formula; space group; case; method; remark; defect formation enthalpy with the Fermi energy at midgap [eV]
rhombohedral F6PdZn; #148; terbium-for-palladium substitution, growth conditions most conducive to defect formation; r2SCAN with HSE06 band edges; further charges may be stable; 2.24